Within WC, wurtzite BP in P63mc is found to have a volume of the conventional unit cell of 47.38 Å³ and a number of atoms in the cell of 4.

Within PET-OMat-S (machine-learned potential), tetragonal Cu₂Ni₄IrCo in I4/mmm is found to have a volume of the conventional unit cell (16 atoms) of 184.8 Å³.

orthorhombic Sn₂Si in Imm2 was studied in PET-OMAD-S (machine-learned potential), where its volume of the conventional unit cell (Z = 4) equals 351.4 Å³ and its volume per atom equals 29.28 Å³.

Within r²SCAN, tetragonal PtMn₃ in P4̄m2 is found to have a volume of the conventional unit cell (Z = 1) of 58.28 Å³.

Within GGA-PBE, rhombohedral CdPbSeTe in R3m is found to have a volume of the conventional unit cell (hexagonal axes, Z = 3) of 351.0 Å³.

tetragonal In₄AsP₂Sb in I4̄2m was studied in MACE-MPA-0 (machine-learned potential), where its volume of the conventional unit cell (16 atoms) equals 472.2 Å³.

HfRuP in P-62m was studied in PET-OMat-S (machine-learned potential), where its volume of the conventional unit cell (Z = 3) equals 135.5 Å³.

Within r²SCAN+rVV10, monoclinic In₂PtSe₅ in C2/m is found to have a volume of the conventional unit cell (32 atoms) of 803.8 Å³.